When Sr6Au5 (Immm) is calculated with DFT-r2SCAN, the energy above the convex hull is 62 meV atom⁻¹, the crystal binding energy relative to isolated atoms is 3.24 eV/atom, the density of states at the Fermi level is 0.72 per eV per atom, the band value of the electronic specific heat coefficient is 18.8 mJ/(mol K²), the calculated density is 7.58 g cm⁻³ and the formation energy E_f calculated with spin–orbit coupling (SOC) is -0.704 eV/atom.
We ran r2SCAN+rVV10 on Gd3SiI3 (I4132) and found that its energy above the convex hull is 0.0 meV atom⁻¹, its crystal binding energy relative to isolated atoms is 4.46 eV/atom, its density of states at the Fermi level is 0.35 per eV per atom, its band value of the electronic specific heat coefficient is 5.81 mJ/(mol K²), its calculated density is 6.58 g cm⁻³ and its formation energy E_f calculated with spin–orbit coupling (SOC) is -1.302 eV/atom.
We ran r2SCAN, quasi-harmonic to first order, at constant pressure, with the electrons' part, if any on FeCoB2 (Pmc21) and found that its r2SCAN isobaric heat capacity at 300 K is 74.8 J/(mol K).
We ran r2SCAN+rVV10 on In3Te2Se (I4/mmm) and found that its isochoric heat capacity C_V at T = 50 K is 93.0 J/(mol K), its isochoric heat capacity C_V at T = 100 K is 130.8 J/(mol K), its isochoric heat capacity C_V at T = 200 K is 144.6 J/(mol K), its isochoric heat capacity C_V at T = 298 K is 147.6 J/(mol K), its isochoric heat capacity C_V at T = 600 K is 148.8 J/(mol K) and its isochoric heat capacity C_V at T = 1000 K is 149.4 J/(mol K).